{"formula": "C15 LaNi2", "sg": "Fd-3m", "xc": "PBEsol", "cell volume (Z = 8) [Å³]": 378.3, "volume per atom [Å³]": 15.76}
{"formula": "orthorhombic In4GaPAs4", "sg": "Imm2", "xc": "HISS", "unit cell volume [Å³]": 523.4, "number of formula units Z": 2}
{"formula": "K2Ga3", "sg": "I4/mmm", "xc": "PBEsol", "unit cell volume [Å³]": 538.3, "number of formula units Z": 4}
{"formula": "rhombohedral Ag-Ga compound AgGa", "sg": "R-3m", "xc": "PBEsol+SOC", "volume of the conventional unit cell (hexagonal axes, 6 atoms) [Å³]": 99.33}
{"formula": "2H-copper aluminum dioxide", "xc": "HSE06", "unit cell volume (Z = 2) [Å³]": 79.80, "volume per atom [Å³]": 9.975}
{"formula": "Rb2NaAgTiS4", "sg": "C222", "xc": "LAK", "unit cell volume [Å³]": 520.0, "number of formula units Z": 2}
{"formula": "Rb3TaNb2O9", "sg": "Cm", "xc": "MACE-MPA-0 (machine-learned potential)", "remark": "doubtful", "unit cell volume [Å³]": 428.8, "number of atoms in the cell": 30}
{"formula": "monoclinic Cd2Sn2PAs3", "sg": "C2", "xc": "r2SCANh", "conventional cell volume [Å³]": 437.2, "number of formula units Z": 2}
{"formula": "Ba4Ga3Ge", "sg": "Pmm2", "xc": "r2SCAN", "volume of the unit cell [Å³]": 281.4, "number of atoms in the cell": 8}
{"formula": "tetragonal zirconium vanadium nickel germanide Zr2VNiGe2", "sg": "P-4m2", "xc": "MACE-MPA-0 (machine-learned potential)", "unit cell volume (6 atoms) [Å³]": 100.0}
{"formula": "orthorhombic palladium silicide PdSi6", "sg": "Cmcm", "xc": "r2SCAN", "volume of the conventional unit cell [Å³]": 575.4, "number of atoms in the cell": 28}
{"formula": "Zn8Se5Te3", "sg": "P3m1", "xc": "PBEsol", "unit cell volume [Å³]": 390.6, "number of formula units Z": 1}
{"formula": "AlIn2Ga3As2Sb4", "sg": "C222", "xc": "HSE12s", "volume of the unit cell [Å³]": 552.5, "number of atoms in the cell": 24}
{"formula": "TaSeBr", "sg": "C2/m", "xc": "vdW-DF-cx", "cell volume V (12 atoms) [Å³]": 276.0}
{"formula": "Pd2Au7", "sg": "P-31m", "xc": "r2SCAN", "unit cell volume [Å³]": 152.2, "number of atoms in the cell": 9, "volume per atom [Å³]": 16.91}
{"formula": "triclinic Y6C3Br4Cl2", "sg": "P-1", "xc": "rev-vdW-DF2", "unit-cell volume [Å³]": 344.6, "number of formula units Z": 1, "volume per atom [Å³]": 22.97}
{"formula": "Sc4NiPt2Co", "sg": "R-3m", "xc": "PBEsol", "cell volume V (hexagonal axes) [Å³]": 389.0, "number of formula units Z": 3, "volume per atom [Å³]": 16.21}
{"formula": "hexagonal GeSb4Te7", "sg": "P-3m1", "xc": "rVV10", "unit cell volume (12 atoms) [Å³]": 397.4, "volume per atom [Å³]": 33.11}
{"formula": "monoclinic vanadium iron silicide VFe3Si2", "sg": "C2/m", "xc": "r2SCAN", "cell volume V [Å³]": 129.4, "number of formula units Z": 2}
{"formula": "V", "sg": "Fm-3m", "xc": "r2SCAN", "unit-cell volume (4 atoms) [Å³]": 55.05, "volume per atom [Å³]": 13.76}
{"formula": "hexagonal hafnium vanadium nitride HfVN2", "sg": "P-6m2", "xc": "PET-OMat-S (machine-learned potential)", "conventional cell volume (Z = 1) [Å³]": 40.47}
{"formula": "TmPt2Sn", "sg": "P63/mmc", "xc": "r2SCAN", "unit-cell volume (8 atoms) [Å³]": 157.2, "volume per atom [Å³]": 19.65}
{"formula": "FeTeMoO6", "sg": "P21212", "xc": "rVV10", "remark": "not the ground state", "unit-cell volume (Z = 2) [Å³]": 242.7}
{"formula": "Sc2GaN3", "sg": "C2/c", "xc": "PET-OMat-S+D3(BJ) (machine-learned potential)", "cell volume V (Z = 4) [Å³]": 258.1}